First-principles data

compound, space group, theory, remark, result, measured
ErCuW2O8, P2/c, r2SCAN, 4f levels left out, convex hull distance ΔE_hull 13 meV per atom; ρ 8.38 g/cm³; SOC-corrected formation energy -2.458 eV per atom, -
LiCo(SeO4)2, #12, r2SCAN+U, -, convex hull distance ΔE_hull 31 meV per atom; ρ 4.09 g/cm³, -
CaTaO2N, #26, r2SCAN, -, convex hull distance ΔE_hull 1 meV per atom; atomization energy per atom 6.77 eV per atom; ρ 7.23 g/cm³; SOC-corrected formation energy -2.668 eV per atom, -
Ca2PbSnTe4, #123, r2SCAN+rVV10, -, convex hull distance ΔE_hull 9 meV per atom; atomization energy per atom 3.77 eV per atom; ρ 5.83 g/cm³; SOC-corrected formation energy -1.116 eV per atom, -
SnCl4·2H2O, Pbcn, r2SCAN+rVV10, -, convex hull distance ΔE_hull 0.0 meV per atom; atomization energy per atom 3.33 eV per atom; ρ 2.74 g/cm³; SOC-corrected formation energy -1.169 eV per atom, -
LaAuO3, Pbcm, r2SCAN, -, convex hull distance ΔE_hull 0.0 meV per atom; atomization energy per atom 5.27 eV per atom; ρ 8.43 g/cm³; SOC-corrected formation energy -2.110 eV per atom, -
CH8N10, #2, r2SCAN+rVV10, -, convex hull distance ΔE_hull 244 meV per atom; atomization energy per atom 3.90 eV per atom; ρ 1.56 g/cm³, -
C6H4LiNO3, C2/c, r2SCAN+rVV10, -, convex hull distance ΔE_hull 313 meV per atom; atomization energy per atom 5.18 eV per atom; ρ 1.60 g/cm³, -
K2NpCl7, #15, r2SCAN+U, -, convex hull distance ΔE_hull 119 meV per atom; ρ 2.94 g/cm³, -
Na3Li2PuO6, #12, r2SCAN+U, -, convex hull distance ΔE_hull 8 meV per atom; ρ 5.20 g/cm³, -
TlGaZrCl6, #163, r2SCAN+rVV10, -, convex hull distance ΔE_hull 69 meV per atom; atomization energy per atom 3.79 eV per atom; ρ 3.49 g/cm³; SOC-corrected formation energy -1.631 eV per atom, -
C15H18N2O, #1, r2SCAN+rVV10, -, convex hull distance ΔE_hull 172 meV per atom; atomization energy per atom 4.81 eV per atom; ρ 1.29 g/cm³, -
Fe3Cr2Si3O12, #9, r2SCAN+U, -, convex hull distance ΔE_hull 34 meV per atom; ρ 4.55 g/cm³, -
CaO, Cmcm, r2SCAN, -, convex hull distance ΔE_hull 96 meV per atom; atomization energy per atom 5.58 eV per atom; ρ 3.12 g/cm³, "CaO (Fm-3m): cohesive energy = 254.7 kcal/mol, or 5.522 eV per atom; CaO (cubic, Fm-3m): density = 3.4 g/cm³ (293 K)"
Fr2RuCl6, #225, r2SCAN+rVV10, -, convex hull distance ΔE_hull 0.0 meV per atom; ρ 4.65 g/cm³, -
K4Sr(CN2)3, Im-3m, r2SCAN, -, convex hull distance ΔE_hull 5 meV per atom; atomization energy per atom 4.76 eV per atom; ρ 2.57 g/cm³, -
FrNaHgTe2, #67, r2SCAN+rVV10, -, convex hull distance ΔE_hull 0.0 meV per atom; ρ 5.91 g/cm³; SOC-corrected formation energy -0.849 eV per atom, -
Rb2Ca3Br8, #12, r2SCAN+rVV10, -, convex hull distance ΔE_hull 30 meV per atom; atomization energy per atom 3.76 eV per atom; ρ 3.16 g/cm³, -
ordered AuBr0.25Cl0.75, #35, r2SCAN+rVV10, -, convex hull distance ΔE_hull 17 meV per atom; atomization energy per atom 2.83 eV per atom; ρ 8.09 g/cm³; SOC-corrected formation energy -0.223 eV per atom, -
C17H14CuN3S, #2, r2SCAN+rVV10, -, convex hull distance ΔE_hull 221 meV per atom; atomization energy per atom 5.11 eV per atom; ρ 1.69 g/cm³, -
PbUTaS6, P-31c, r2SCAN+rVV10, -, convex hull distance ΔE_hull 51 meV per atom; atomization energy per atom 5.12 eV per atom; ρ 6.00 g/cm³; SOC-corrected formation energy -1.113 eV per atom, -
Ag2HgSiSe3S, #8, r2SCAN+rVV10, -, convex hull distance ΔE_hull 42 meV per atom; atomization energy per atom 3.20 eV per atom; ρ 6.11 g/cm³; SOC-corrected formation energy -0.319 eV per atom, -
Li2CaEuF8, #82, r2SCAN, -, convex hull distance ΔE_hull 36 meV per atom; atomization energy per atom 4.62 eV per atom; ρ 4.10 g/cm³, -
InNbO3, #148, r2SCAN, -, convex hull distance ΔE_hull 61 meV per atom; atomization energy per atom 5.76 eV per atom; ρ 4.80 g/cm³, -